Simulation summary

crystal; symmetry; system; functional; remark; result
BaAg(SeO4)2; P-1; -; r2SCAN meta-GGA; -; "stiffness coefficient c11 108 GPa; stiffness coefficient c12 37.3 GPa; stiffness coefficient c13 39.2 GPa; stiffness coefficient c22 72.7 GPa; stiffness coefficient c23 32.6 GPa; stiffness coefficient c33 55.2 GPa"
C8H18Cl4Si2; P-1; -; r²SCAN+rVV10; -; cv at 298 K 1.06 J g⁻¹ K⁻¹
non-crystalline (Ga2O3)0.297(In2O3)0.266(ZnO)0.438; -; -; r²SCAN+rVV10; "a learned potential made the glass; this method failed its lab check; its conductivities tend to be low"; "κAF at 300 K 0.745 W/m-K; thermal diffusivity (300 K) 0.295 mm²/s"
BaCO3; C2/c; -; r2SCAN meta-GGA; -; me* 0.91 m_e
YPdP; P63/mmc; -; r2SCAN meta-GGA; -; enthalpy of formation -1.38 eV/atom
Mo3TlSe3; P6_3/m; -; r²SCAN+rVV10; -; "visible light transmittance of a 10 nm film 26 %; hyperbolic bandwidth 0.37 eV; ⟨ε2^inter⟩ (800–2500 nm) 0.86"
rock-salt TaC; -; (001) in-plane biaxial strain of +0.8%; rVV10; -; theoretical E_gap 0.00 eV
PbK2F4; Pbam; -; r2SCAN meta-GGA; -; "me*[001] 0.59 m_e; electron effective mass along the a axis 0.92 m_e; electron effective mass along b 2.9 m_e"
CuCeKCl6; C2/c; -; r²SCAN+rVV10; -; "μ_Ce 0.70 μ_B; μ_Cu -0.46 μ_B"
SnGa3Sr4; Pmm2; -; r2SCAN meta-GGA; -; average volume per atom 32.2 Å3/atom
InCaRbCl6; P-31c; -; r²SCAN+rVV10; -; me* 1.10 m_e
Zr5Fe4Cu; P4/mmm; -; r2SCAN meta-GGA; -; "principal component of the electric field gradient at the copper site -1.65 ×10²¹ V/m²; electric field gradient asymmetry η at the copper nucleus 0.00; magnitude of e²qQ/h at the Cu site 8.77 MHz; highest ν_NQR(Cu) 4.39 MHz"
MnZr4P6O24; R-3; -; r²SCAN+U; -; "occupation n_3d per Mn atom 5.1; occupied Mn 3d band center relative to the valence band maximum -2.01 eV; occupation n_4d per Zr atom 1.7; occupied Zr 4d band center relative to the valence band maximum -3.95 eV; occupation n_3p per P atom 1.0; occupied P 3p band center relative to the valence band maximum -5.09 eV"
LuRu3O9; P21/m; -; r2SCAN meta-GGA; -; "largest spin magnetic moment in an atom-centered sphere 1.18 μ_B; energy difference E_non-AM − EAM between the most stable non-altermagnetic and altermagnetic orders -6.8 meV per magnetic atom"
AlNb6Ta; Pm-3; -; r2SCAN meta-GGA; -; enthalpy of formation -0.13 eV/atom
PtIrCo6; P-6m2; Ir-193 Mossbauer data; r2SCAN meta-GGA; -; isomer shift (IS) at the Ir site relative to Ir metal 0.71 mm/s